First-principles data

monoclinic Na3Gd3Mg2S8 [C2/m, no. 12]; GGA-PBE; unit-cell volume (Z = 2): 696.3 Å³
tetragonal PbSnO2S [P4/mmm, no. 123]; GGA-PBEsol; unit-cell volume: 84.55 Å³; number of formula units Z: 1
rhombohedral Hf4ReOs4Sn [R-3m, no. 166]; r²SCAN; unit-cell volume (hexagonal axes, 30 atoms): 510.3 Å³
NbO(PO4) [P4/nmm]; r2SCAN+rVV10; unit-cell volume (14 atoms): 167.7 Å³
tetragonal Ti2Ag [I4/mmm, no. 139]; r2SCAN+rVV10; unit-cell volume (Z = 2): 101.3 Å³
orthorhombic Nb3Ru5 [Cmmm, no. 65]; GGA-PBE; unit-cell volume (16 atoms): 246.9 Å³; volume per atom: 15.43 Å³
monoclinic Ba2CaLaTe4 [P2/m, no. 10]; PET-OMAD-S (machine-learned potential); unit-cell volume: 291.1 Å³; number of atoms in the cell: 8
tetragonal Mn3IrBe [P4mm, no. 99]; r²SCAN; unit-cell volume (Z = 1): 66.10 Å³; volume per atom: 13.22 Å³
Cu3Au-type Pt3Sn; GGA-PBE; unit-cell volume (4 atoms): 67.71 Å³
tetragonal FePt4PdSb [P4/mmm, no. 123]; GGA-PBEsol; unit-cell volume (7 atoms): 113.9 Å³
trigonal BiRhTe [P3m1, no. 156]; r2SCAN+D4; unit-cell volume (3 atoms): 73.56 Å³
tetragonal Mg4In5Ga [P4/mmm, no. 123]; PET-OMat-S (machine-learned potential); unit-cell volume: 235.0 Å³; number of formula units Z: 1
trigonal Fe9Al2Si [P-3m1, no. 164]; r²SCAN; unit-cell volume: 142.7 Å³; number of formula units Z: 1
orthorhombic Cs2ZnSnTe4 [Fddd, no. 70]; r2SCAN+rVV10; unit-cell volume: 2669 Å³; number of atoms in the cell: 64
hexagonal NbWS4 [P-6m2, no. 187]; LDA; unit-cell volume: 105.2 Å³; number of formula units Z: 1
PbGe3S4 [Pmmm]; SevenNet-0 (machine-learned potential); unit-cell volume (8 atoms): 175.3 Å³
tetragonal Mg2PdAg [P4/mmm, no. 123]; r²SCAN; unit-cell volume (Z = 1): 67.33 Å³
cubic AlVO4 [F-43m, no. 216]; r2SCAN+D3(BJ)-ATM; unit-cell volume: 500.9 Å³; number of formula units Z: 4
rhombohedral BiSbTe2Se [R3m, no. 160]; LDA; unit-cell volume (hexagonal axes): 451.9 Å³; number of formula units Z: 3
monoclinic BaSrO8 [C2, no. 5]; HSE; unit-cell volume: 267.4 Å³; number of formula units Z: 2
cubic TaMo3C4 [Pm-3m, no. 221]; GGA-PBE; unit-cell volume (Z = 1): 85.36 Å³; volume per atom: 10.67 Å³
tetragonal CeSi2 [I41/amd, no. 141]; r²SCAN; unit-cell volume: 237.2 Å³; number of atoms in the cell: 12
tetragonal K2Ag2SeTe [P4mm, no. 99]; GGA-PBEsol; unit-cell volume: 162.2 Å³; number of formula units Z: 1
Cs3Pb4F12 [Im-3m]; r²SCAN; unit-cell volume (38 atoms): 855.8 Å³
tetragonal Cd11In [I41/amd, no. 141]; r²SCAN; unit-cell volume (Z = 4): 1116 Å³; volume per atom: 23.26 Å³
rhombohedral Hg2Zn3S5 [R3m, no. 160]; Stillinger-Weber (force field); unit-cell volume (hexagonal axes, 30 atoms): 654.2 Å³
triclinic RbCdInIBr5 [P1, no. 1]; HSE; unit-cell volume (Z = 1): 351.6 Å³
rock-salt YN [Fm-3m, no. 225]; r2SCAN+D4; unit-cell volume (Z = 4): 116.5 Å³
monoclinic NbAs2 [C2/m, no. 12]; PET-OMAD-S (machine-learned potential); unit-cell volume (12 atoms): 213.2 Å³; volume per atom: 17.77 Å³
trigonal Sn4C3Ge [P3m1, no. 156]; rev-vdW-DF2; unit-cell volume: 152.1 Å³; number of atoms in the cell: 8
orthorhombic Pd4AlSi [Pnma, no. 62]; r²SCAN; unit-cell volume (24 atoms): 349.7 Å³
CdAl2Se4 [Fd-3m]; r²SCAN; unit-cell volume: 1282 Å³; number of atoms in the cell: 56; volume per atom: 22.90 Å³